DFT results

At the HSE06 hybrid DFT level, boron diffusing interstitially in α-quartz GeO₂ (charge state +3) (remark: r2SCAN's barrier changed by +0.32 eV from the smaller supercell to the larger, so it may not be converged in the cell's size; r2SCAN's value in the smaller cell, where this and the later corrections are taken, differs from the larger cell's by 0.32 eV; this method missed its lab check) shows a migration barrier along [0 0 1] of 0.83 eV.
At the r2SCAN meta-GGA level, Rh₃MnGe₂ (P6₃/mmc) shows a magnetic moment of 0.0 μB/atom.
According to r2SCAN meta-GGA, Yb₂Te₄O₁₁ (C2/c) has a 44 component of the elastic stiffness tensor in Voigt notation of 40.7 GPa, a 55 component of the elastic stiffness tensor in Voigt notation of 52.5 GPa, a 66 component of the elastic stiffness tensor in Voigt notation of 53.5 GPa, a 15 component of the elastic stiffness tensor in Voigt notation of -16.6 GPa, a 25 component of the elastic stiffness tensor in Voigt notation of -8.9 GPa and a 35 component of the elastic stiffness tensor in Voigt notation of -23.8 GPa.
According to r2SCAN meta-GGA, GaBe₂CuSe₄ (I-42m) has a frequency ω of the strongest infrared-active mode of 431 cm-1, a maximum IR mode intensity of 1619 km/mol, a combined IR intensity of all vibrational modes of 2761 km/mol and a highest polar longitudinal optical phonon frequency of 537 cm-1.
According to r²SCAN + spin-orbit coupling, conduction-band electrons in SnRb₂O₂ (P2₁2₁2₁) has a Seebeck coefficient α for a doping density of 1e+18/cm³ at 300 K of -566 μV K⁻¹, a Seebeck coefficient α for a doping density of 1e+19/cm³ at 300 K of -370 μV K⁻¹, a Seebeck coefficient α for a doping density of 1e+20/cm³ at 300 K of -192 μV K⁻¹ and a Seebeck coefficient α for a doping density of 1e+21/cm³ at 300 K of -78 μV K⁻¹.
According to r2SCAN meta-GGA, Ba4Hf3O10 (I4/mmm) (at 300 K) has a phonon frequency below which 50% of the heat is carried for a grain size of 100 nm of 108 cm-1 and a phonon frequency below which 90% of the heat is carried for a grain size of 100 nm of 318 cm-1.
According to r²SCAN with HSE06 band edges, the strontium vacancy (V_Sr) in TaRhSr₄O₈ (Cmmm) (Wyckoff position 4j (0, 0.15, 0.5), chemical potential limit giving the lowest defect formation energy) (remark: further charges may be stable) has a formation energy E_f of the defect with charge -1 for a Fermi level at the top of the valence band of 2.52 eV and a formation energy E_f of the defect with charge -2 for a Fermi level at the top of the valence band of 3.42 eV.
According to r²SCAN+rVV10, Rb2As3 (Fmmm) has a modulus of elasticity in shear of 7.9 GPa, a Young's modulus of 20.3 GPa, a Poisson's ratio ν of 0.29, a ρ of 3.81 g/cm^3, an incompressibility K of 15.7 GPa and a universal anisotropy index A^U of 0.87.